DFT results

GGA-PBEsol predicts that Nb2WTiO8 (niobium tungsten titanium oxide) (No. 47) has a conventional cell volume of 134.8 Å³, a number of formula units Z of 1 and a volume per atom of 11.23 Å³. HSE predicts that intermetallic Nb3MoWAl (No. 8) has a conventional cell volume (12 atoms) of 201.2 Å³. HSE06+D3 predicts that MgIn2Se4 (R3m) has a conventional cell volume (hexagonal axes, 21 atoms) of 546.0 Å³ and a volume per atom of 26.00 Å³. r²SCAN gives HgCd4S3Se2 (No. 44) a conventional cell volume (20 atoms) of 536.9 Å³. r²SCAN predicts that Hf3C2N (No. 164) has a conventional cell volume of 73.26 Å³ and a number of atoms in the cell of 6. r²SCAN gives intermetallic Ti4MoIr5 (No. 123) a conventional cell volume (Z = 1) of 148.4 Å³ and a volume per atom of 14.84 Å³. HSE gives Li2SrCaMg2Si2N6 (C2) a conventional cell volume of 334.4 Å³ and a number of atoms in the cell of 28. rev-vdW-DF2 gives HfTaPt2S8 (P2/m) a conventional cell volume of 240.3 Å³, a number of atoms in the cell of 12 and a volume per atom of 20.02 Å³. SevenNet-l3i5 (machine-learned potential) predicts that Sr2HfTiO6 (strontium hafnium titanium oxide) (No. 25) has a conventional cell volume of 134.1 Å³, a number of atoms in the cell of 10 and a volume per atom of 13.41 Å³. HSE predicts that ZrHf2CuN (zirconium hafnium copper nitride) (No. 123) has a conventional cell volume of 83.75 Å³, a number of atoms in the cell of 5 and a volume per atom of 16.75 Å³. SCAN predicts that K2Si2O5 (No. 9) has a conventional cell volume (Z = 12) of 1634 Å³ and a volume per atom of 15.13 Å³. r2SCAN+rVV10 gives Li4SmY3Te8 (lithium samarium yttrium telluride) (No. 166) a conventional cell volume (hexagonal axes) of 1377 Å³, a number of formula units Z of 3 and a volume per atom of 28.68 Å³. HSE gives KTl2InF6 (potassium thallium indium fluoride) (No. 225) a conventional cell volume of 779.6 Å³, a number of formula units Z of 4 and a volume per atom of 19.49 Å³. rev-vdW-DF2 gives Mg2Sn3ZnO6 (magnesium tin zinc oxide) (No. 6) a conventional cell volume of 193.0 Å³, a number of formula units Z of 1 and a volume per atom of 16.09 Å³. PET-OMat-S (machine-learned potential) gives ZrTiSi2 (zirconium titanium silicide) (No. 31) a conventional cell volume of 131.0 Å³, a number of formula units Z of 2 and a volume per atom of 16.37 Å³. GGA-PBE gives MnP-type PdSi a conventional cell volume (8 atoms) of 120.4 Å³ and a volume per atom of 15.05 Å³. r²SCAN predicts that intermetallic LiHoSn (No. 186) has a conventional cell volume of 545.3 Å³ and a number of formula units Z of 8. r2SCAN+rVV10 predicts that LiGdAg8Cd2Sn4Se8S8 (C2) has a conventional cell volume of 1651 Å³ and a number of atoms in the cell of 64. GGA-PBEsol predicts that InGa2Sb3 (indium gallium antimonide) (No. 8) has a conventional cell volume of 366.9 Å³ and a number of formula units Z of 2. PBE0 gives Cs2HfF6 (cesium hafnium fluoride) (No. 164) a conventional cell volume of 184.5 Å³, a number of formula units Z of 1 and a volume per atom of 20.50 Å³. r²SCAN predicts that MoAs (molybdenum arsenide) (No. 187) has a conventional cell volume of 32.28 Å³ and a number of atoms in the cell of 2. r2SCAN+rVV10 gives KHg2AlSe4 (potassium mercury aluminum selenide) (No. 23) a conventional cell volume (16 atoms) of 457.1 Å³ and a volume per atom of 28.57 Å³. PBE+D3(BJ) gives MoSSe (No. 8) a conventional cell volume (Z = 8) of 444.8 Å³. r2SCAN+rVV10 gives CaCuAs (calcium copper arsenide) (No. 194) a conventional cell volume of 236.4 Å³ and a number of formula units Z of 4.